With CHGNet 0.3.0 (machine-learned potential), we obtain for Ba₃Ca in P-6m2 a cell volume (4 atoms) of 233.5 Å³ and a volume per atom of 58.37 Å³.
Calculations on RbKAu₂ in Fm-3m with DFT (r2SCAN) yield a cell volume (16 atoms) of 519.2 Å³.
With RPBE, we obtain for Mg₃Y₂As₄ in P-43m a cell volume (9 atoms) of 271.5 Å³.
Calculations on Pb3CdTeSe3 in Pm-3m with r²SCAN+rVV10 yield a cell volume (8 atoms) of 232.6 Å³.
Calculations on ScPd₂Ag in P4/mmm with rVV10 yield a cell volume of 67.99 Å³ and a number of atoms in the cell of 4.
Calculations on IGZO (InGaZnO₄) in R3m with DFT (PBEsol) yield a cell volume (hexagonal axes, 21 atoms) of 244.6 Å³.
Calculations on Mg₂PAs₃ in Cmc2₁ with DFT (r2SCAN) yield a cell volume (24 atoms) of 584.5 Å³.
Calculations on Y₂LaSi₆ in P6/mmm with DFT (PBEsol) yield a cell volume of 174.2 Å³ and a number of formula units Z of 1.
Calculations on VCo₂Ni in R-3m with DFT (r2SCAN) yield a cell volume (hexagonal axes, 36 atoms) of 391.3 Å³.
With DFT-LDA, we obtain for Al₂B₃N₄As in Imm2 a cell volume of 177.9 Å³, a number of atoms in the cell of 20 and a volume per atom of 8.896 Å³.
Calculations on gallium antimonide-I with SCAN yield a cell volume of 227.3 Å³, a number of atoms in the cell of 8 and a volume per atom of 28.41 Å³.
With r²SCAN+rVV10, we obtain for o-silicon phosphide a cell volume (Z = 24) of 994.6 Å³ and a volume per atom of 20.72 Å³.
With hybrid DFT (HSE06), we obtain for K₄Si₂₃ in Pm-3n a cell volume of 1087 Å³, a number of formula units Z of 2 and a volume per atom of 20.13 Å³.
With DFT (r2SCAN), we obtain for Zr2ON2 in Ibca a cell volume (Z = 16) of 1042 Å³.
With DFT (r2SCAN), we obtain for SrAg3Al3 in P21/m a cell volume (14 atoms) of 287.7 Å³.
Calculations on FePdS2 in P-6m2 with hybrid DFT (HSE06) (remark: doubtful) yield a cell volume of 68.05 Å³ and a number of formula units Z of 1.